{"formula": "double perovskite NbLa₂LiO₆", "xc": "r²SCAN", "mean Li on-site force constant [N/m]": 41, "mean La on-site force constant [N/m]": 182, "mean Nb on-site force constant [N/m]": 470, "mean O on-site force constant [N/m]": 166}
{"formula": "C5H5BF4KNO", "sg": "Pbcm", "xc": "r2SCAN+rVV10", "mean K on-site force constant [N/m]": 52, "mean B on-site force constant [N/m]": 555, "mean C on-site force constant [N/m]": 781, "mean O on-site force constant [N/m]": 536, "mean N on-site force constant [N/m]": 607, "mean H on-site force constant [N/m]": 242}